With r²SCAN+rVV10, we obtain for Pt2 S1 Se3 (space group P-3m1) (evaluated at temperature T = 600 K) a lattice thermal conductivity κL of 16 W m⁻¹ K⁻¹, a lattice thermal conductivity without isotope scattering of 16 W m⁻¹ K⁻¹, a lattice contribution to the thermal conductivity with 100 nm grains of 9.3 W m⁻¹ K⁻¹, a thermal diffusivity of the lattice of 8.0 mm²/s, an isochoric heat capacity per unit volume of 1.96 MJ/(m³ K) and an anharmonic phonon linewidth as a percentage of phonon frequency (weighted by heat capacity) of 0.77.

Calculations on Ag2 Ba1 O4 (space group I4_1/a) (evaluated at temperature T = 600 K) with r2SCAN yield a lattice thermal conductivity κL of 4.7 W m⁻¹ K⁻¹, a lattice thermal conductivity without isotope scattering of 4.7 W m⁻¹ K⁻¹, a lattice contribution to the thermal conductivity with 100 nm grains of 3.4 W m⁻¹ K⁻¹, a thermal diffusivity of the lattice of 1.8 mm²/s, an isochoric heat capacity per unit volume of 2.59 MJ/(m³ K) and an anharmonic phonon linewidth as a percentage of phonon frequency (weighted by heat capacity) of 3.5.

With r2SCAN, we obtain for Al1 Ga3 N4 (space group P-43m) (evaluated at temperature T = 300 K) a lattice thermal conductivity κL of 130 W m⁻¹ K⁻¹, a lattice thermal conductivity without isotope scattering of 140 W m⁻¹ K⁻¹, a lattice contribution to the thermal conductivity with 100 nm grains of 34 W m⁻¹ K⁻¹, a thermal diffusivity of the lattice of 50 mm²/s, an isochoric heat capacity per unit volume of 2.52 MJ/(m³ K) and an anharmonic phonon linewidth as a percentage of phonon frequency (weighted by heat capacity) of 0.35.

With r2SCAN, we obtain for Ga1 Ir1 O6 Y1 (space group P-31c) (evaluated at temperature T = 600 K) a lattice thermal conductivity κL of 3.6 W m⁻¹ K⁻¹, a lattice thermal conductivity without isotope scattering of 3.6 W m⁻¹ K⁻¹, a lattice contribution to the thermal conductivity with 100 nm grains of 2.8 W m⁻¹ K⁻¹, a thermal diffusivity of the lattice of 1.1 mm²/s, an isochoric heat capacity per unit volume of 3.15 MJ/(m³ K) and an anharmonic phonon linewidth as a percentage of phonon frequency (weighted by heat capacity) of 4.0.

Calculations on SmSI (space group R-3m) (at 600 K) with r²SCAN+rVV10 yield a lattice thermal conductivity along the a axis of 1.4 W m⁻¹ K⁻¹, a κph ∥ b of 1.4 W m⁻¹ K⁻¹ and a κL,c of 0.38 W m⁻¹ K⁻¹.

Calculations on Zr3AlN (space group Cmcm) (at 600 K) with r2SCAN (remark: metallic, and in good metals electrons carry most of the heat; by r2SCAN, their part is 23 W/(m K) at 300 K; the lattice part leaves out scattering by electrons, so may be too high) yield a lattice thermal conductivity along the a axis of 8.9 W m⁻¹ K⁻¹, a κph ∥ b of 6.0 W m⁻¹ K⁻¹ and a κL,c of 8.3 W m⁻¹ K⁻¹.

Calculations on Ag1 Ba1 La1 S3 (space group Pnma) (evaluated at temperature T = 600 K) with r²SCAN+rVV10 yield a lattice thermal conductivity along the a axis of 0.67 W m⁻¹ K⁻¹, a κph ∥ b of 1.2 W m⁻¹ K⁻¹ and a κL,c of 0.66 W m⁻¹ K⁻¹.

With r2SCAN, we obtain for Co2 Mn1 S4 (space group Fd-3m) (evaluated at temperature T = 300 K) a lattice thermal conductivity κL of 24 W m⁻¹ K⁻¹, a lattice thermal conductivity without isotope scattering of 24 W m⁻¹ K⁻¹, a lattice contribution to the thermal conductivity with 100 nm grains of 11 W m⁻¹ K⁻¹, a thermal diffusivity of the lattice of 11 mm²/s, an isochoric heat capacity per unit volume of 2.24 MJ/(m³ K) and an anharmonic phonon linewidth as a percentage of phonon frequency (weighted by heat capacity) of 0.44.